DFT results

Formula, Theory, Result
"Cmcm YSi(010) on Fm-3m NaCl(110), fit 3", r²SCAN+rVV10, shortest interatomic distance across the interface 2.77 Å; interface dipole (ID) 0.219 eV
CaMnO3(100) (Pnma) with an Ag(110) (Fm-3m) overlayer, r²SCAN+rVV10, shortest interatomic distance across the interface 2.18 Å; interface dipole (ID) -1.82 eV
P63/mmc Pt2B(0001) on F-43m GaAs(111)B, r²SCAN+rVV10, shortest interatomic distance across the interface 2.46 Å; interface dipole (ID) -0.13 eV
AlInN2(010) (Pmc21) [wurtzite (10-10)] with a Nb3B4(001) (Immm) overlayer, r²SCAN+rVV10, shortest interatomic distance across the interface 2.12 Å; interface dipole (ID) -0.13 eV
P(010) (Cmce) with a Hf5Al3N(10-10) (P63/mcm) overlayer, r²SCAN+rVV10, shortest interatomic distance across the interface 2.32 Å; interface dipole (ID) 0.159 eV
BaMoO4(001) (I41/a) with a NbRh3(100) (Pm-3m) overlayer, r²SCAN+rVV10, shortest interatomic distance across the interface 2.04 Å; interface dipole (ID) 1.19 eV
Cmm2 V2MoO8(010) on Cmce P(010), r²SCAN+rVV10, shortest interatomic distance across the interface 1.50 Å
BaS3(100) (P-421m) with a Sc2C(01-11) (P-3m1) overlayer, r²SCAN+rVV10, shortest interatomic distance across the interface 1.79 Å; interface dipole (ID) -1.42 eV
"Fm-3m Ca(110) on Aem2 Bi2TeO5(100), fit 2", r²SCAN+rVV10, shortest interatomic distance across the interface 2.13 Å; interface dipole (ID) -0.323 eV
SrCO3(101) (Pnma) with a Pd4Se(001) (P-421c) overlayer, r²SCAN+rVV10, shortest interatomic distance across the interface 2.21 Å; interface dipole (ID) 1.26 eV
SrHCl(001) (P4/nmm) with an YAg(100) (Pm-3m) overlayer, r²SCAN+rVV10, shortest interatomic distance across the interface 2.83 Å; interface dipole (ID) 0.69 eV
CaF2(111) (Fm-3m) with a Hf(0001) (P63/mmc) overlayer, r²SCAN+rVV10, shortest interatomic distance across the interface 2.29 Å; interface dipole (ID) 2.26 eV